Computed values

According to MACE-MPA-0+D3(BJ) (machine-learned potential), Al2CTe (R3m) has a unit cell volume (hexagonal axes, Z = 3) of 218.2 Å³ and a volume per atom of 18.18 Å³.

At the r2SCAN meta-GGA level, sodium lithium yttrium telluride (NaLiY2Te4) (Cm) shows a unit cell volume of 483.7 Å³, a number of formula units Z of 2 and a volume per atom of 30.23 Å³.